DFT results

At the DFT (r2SCAN) level, the (110) Co<sub>4</sub>Pt<sub>5</sub> surface (space group I4/mmm) shows an E<sub>surf</sub> of 2.08 J m-2.
According to DFT (r2SCAN), the (001) LaZn<sub>4</sub> surface (space group Cmcm) (terminated by half a layer of Zn over LaZn<sub>2</sub>) has an E<sub>vac</sub> − E<sub>F</sub> of 3.78 eV.
At the HSE06 with spin–orbit coupling level, valence-band holes in BaAg<sub>2</sub>SnSe<sub>2</sub>S<sub>2</sub> (space group C2) shows a Seebeck coefficient S at room temperature and doping concentration 1e+18 cm⁻³ of 385 μV K⁻¹, a Seebeck coefficient S at room temperature and doping concentration 1e+19 cm⁻³ of 196 μV K⁻¹ and a Seebeck coefficient S at room temperature and doping concentration 1e+20 cm⁻³ of 61 μV K⁻¹.
At the hybrid DFT (HSE06) level, K<sub>2</sub>FePt<sub>2</sub>O<sub>6</sub> (space group C2/m) shows a max. abs. magnetic moment per Fe atom (within atomic spheres) of 3.50 μB.
At the DFT (r2SCAN) level, TaMo<sub>2</sub>B<sub>4</sub> (space group Immm) shows a reflectance at a wavelength of 450 nm of 52 %, a reflectance at a wavelength of 550 nm of 64 %, a reflectance at a wavelength of 633 nm of 71 % and a reflectance at a wavelength of 650 nm of 72 %.
According to DFT (r2SCAN), W<sub>3</sub>MoO<sub>12</sub> (space group Pmm2) (+0.5% isotropic strain within the (010) plane) (remark: doubtful) has a hole effective mass m<sub>h</sub>* harmonically averaged over directions of 1.611 m_0.
At the DFT-PBEsol level, Fe3Al (space group Fm-3m) shows a min. optical phonon freq. at Γ (imag. as negative) of 216.5 cm^-1.
According to DFT-PBEsol, Ba<sub>2</sub>Sr<sub>2</sub>SbBiO (space group Cm) (superlattice, 2/2 stacking) has a formation enthalpy of -1.56 eV per atom.
According to DFT-PBEsol, WRh (space group P4/mmm) has a c<sub>13</sub> of 214.4 GPa, a c<sub>33</sub> of 541.0 GPa, a c<sub>44</sub> of 209.2 GPa, a ν<sub>VRH</sub> of 0.276, a polycrystalline longitudinal sound velocity of 5.786 km/s and a polycrystalline transverse sound velocity of 3.217 km/s.
At the r²SCAN+rVV10 level, amorphous 64.5SiO<sub>2</sub>-26.2GeO<sub>2</sub>-9.3Al<sub>2</sub>O<sub>3</sub> (mol%) (remark: a learned potential made the glass) shows a minimum thermal conductivity at room temperature (Cahill-Pohl model) of 0.95 W m⁻¹ K⁻¹, a Cahill–Pohl κ<sub>min</sub> in the high-temperature limit of 1.1 W m⁻¹ K⁻¹, a longitudinal sound velocity of 5.23 km/s and a S-wave velocity of 3.15 km/s.
At the TASK level, In<sub>2</sub>GaAlSe<sub>4</sub> (space group I-4) shows an electron effective mass of 0.74 m_0.
At the DFT-PBEsol level, Mn<sub>2</sub>Mo<sub>2</sub>Cr<sub>3</sub>Ru (space group Pmmm) (at 9 GPa) shows a volume of 12.2 A^3/atom.
According to DFT (r2SCAN), HfNb3C4 (space group Pm-3m) has a G of 211 GPa, a Young's modulus E of 512 GPa, a ν of 0.21, a theoretical density of 9.10 g/cc, a hydrostatic bulk modulus of 295 GPa and an elastic anisotropy (universal index) of 0.14.
At the DFT (r2SCAN) level, Li2IrPdN (space group P4/mmm) shows an intraband plasma frequency of 6.34 eV, a root-mean-square Fermi velocity of 8.46 ×10⁵ m/s, a bulk resistivity × electron mean free path of 10.6 ×10⁻¹⁶ Ω m², a min. plasma freq. of 5.16 eV, a Drude plasma energy (maximum over directions) of 8.21 eV and a ρ × λ (best axis) of 6.64 ×10⁻¹⁶ Ω m².
According to r²SCAN+rVV10, CuCd<sub>2</sub>GaTe<sub>4</sub> (space group I-42m) has an average phonon frequency of the Cu atoms of 117 cm^-1, an average phonon frequency of the Cd atoms of 99 cm^-1, an average phonon frequency of the Ga atoms of 157 cm^-1 and an average phonon frequency of the Te atoms of 113 cm^-1.
According to DFT (r2SCAN), CsScF₄ (space group Cmcm) has a formation enthalpy of -3.89 eV per atom.